Simulation summary

| crystal | symmetry | functional | remark | result |
|---|---|---|---|---|
| SrGaB2S3O3 | P1 | HSE06 | - | unit cell volume (Z = 1) 154.0 Å³ |
| TiFe2Al | Fm-3m | GAM | doubtful | conventional cell volume 216.8 Å³; number of formula units Z 4; volume per atom 13.55 Å³ |